spinel Ti2MgO4, +2% uniaxial deformation along [001] by r2SCAN → lowest optical phonon at the zone centre (negative if imaginary) 181.3 cm⁻¹